Simulation summary

MnO (P21/c) was studied in DFT-r2SCAN, where its cell volume (16 atoms) equals 198.9 Å³.